Simulation summary

Ca3SiO in Imma, no. 74 | PET-OMAD-S (machine-learned potential) | unit cell volume (Z = 4) 404.5 Å³ | volume per atom 20.22 Å³
Pd4PtTe in C2/m | DFT-PBEsol | volume of the conventional unit cell 187.7 Å³ | number of atoms in the cell 12
NaSbSe2 in R-3m, no. 166 | r²SCAN+rVV10 | conventional cell volume (hexagonal axes) 304.4 Å³ | number of formula units Z 3
K3B6O10Br in R3m, no. 160 | RPBE | unit cell volume (hexagonal axes) 855.0 Å³ | number of atoms in the cell 60 | volume per atom 14.25 Å³
Cd3Pt4In in I4/mmm | PET-OMAD-S (machine-learned potential) | cell volume V (Z = 2) 268.7 Å³
Bi3SbTe6 in R3m, no. 160 | r²SCAN+rVV10 | unit cell volume (hexagonal axes, Z = 3) 1035 Å³ | volume per atom 34.51 Å³
LiMoO3 in Cc, no. 9 | r²SCAN+U | volume of the unit cell (Z = 4) 204.4 Å³
HfZrSn2S8 in C2/m, no. 12 | DFT-PBE | conventional cell volume (24 atoms) 581.9 Å³
Rb2AgFeCl6 in I4/m, no. 87 | r²SCAN+rVV10 | cell volume V (20 atoms) 508.8 Å³
Li4Sr4BiSb3 in I4mm, no. 107 | DFT-PBEsol | unit cell volume (Z = 2) 654.8 Å³
Zn2In2As2SeS in Pm, no. 6 | DFT-PBEsol | cell volume V (16 atoms) 395.3 Å³
VCrCl4I2 in C2/m, no. 12 | optPBE-vdW (remark: not the ground state) | unit-cell volume 466.9 Å³ | number of formula units Z 2
ScInAl2N4 in P3m1, no. 156 | DFT-PBE | unit cell volume (8 atoms) 103.5 Å³
Mg3ZrCu4 in Im-3m, no. 229 | DFT-PBEsol | unit cell volume (Z = 2) 250.9 Å³
In2Ga2NAs3 in Cm, no. 8 | DFT-r2SCAN | conventional cell volume 350.5 Å³ | number of atoms in the cell 16
K2CdZnAs2 in P-6m2, no. 187 | PET-MAD-S 1.6 (machine-learned potential) | cell volume 168.6 Å³ | number of formula units Z 1
SrZn2O3 in Immm, no. 71 | rigid-ion Morse (force field) | unit cell volume (Z = 2) 144.9 Å³
Pb4SiGe3 in Pmm2, no. 25 | DFT-r2SCAN | volume of the conventional unit cell 241.9 Å³ | number of formula units Z 1
ScIr2 in P63/mmc, no. 194 | DFT-r2SCAN | volume of the conventional unit cell 198.1 Å³ | number of atoms in the cell 12 | volume per atom 16.51 Å³
CdSc2SnO6 in P-3m1, no. 164 | r²SCAN+D3(BJ) | volume of the unit cell 128.5 Å³ | number of formula units Z 1
Os2Si3 in Pbcn, no. 60 | DFT-PBEsol | volume of the conventional unit cell 556.4 Å³ | number of atoms in the cell 40
MgCuZn2O4 in I-42m | DFT-r2SCAN | volume of the unit cell 188.3 Å³ | number of formula units Z 2 | volume per atom 11.77 Å³
HfTiCN in P3m1, no. 156 | DFT-r2SCAN | unit cell volume 45.53 Å³ | number of atoms in the cell 4 | volume per atom 11.38 Å³
Lu2PBi in R-3m | MACE-MPA-0 (machine-learned potential) | volume of the conventional unit cell (hexagonal axes, Z = 3) 299.1 Å³
Cu3ScS3 in P63/mmc, no. 194 | DFT-r2SCAN | volume of the unit cell (14 atoms) 231.1 Å³
WTeSe in P63mc, no. 186 | rev-vdW-DF2 | volume of the conventional unit cell 137.8 Å³ | number of atoms in the cell 6
GeTi3O8 in P-4m2, no. 115 | DFT-PBEsol | unit cell volume (Z = 1) 134.6 Å³ | volume per atom 11.21 Å³
CsCl-type ZnY | WC | unit cell volume (Z = 1) 43.71 Å³
rhombohedral LaAlO3 in R-3c, no. 167 | DFT-PBE | unit cell volume (hexagonal axes, Z = 6) 333.2 Å³ | volume per atom 11.11 Å³
FeCoS2 in R-3m, no. 166 | PET-OMat-S (machine-learned potential) | unit cell volume (hexagonal axes) 165.1 Å³ | number of atoms in the cell 12
Pd3HgPbS2 in R-3m, no. 166 | DFT-r2SCAN | cell volume V (hexagonal axes) 424.8 Å³ | number of formula units Z 3
PbHgSSe in P3m1 | DFT (LDA) | volume of the conventional unit cell (Z = 1) 125.7 Å³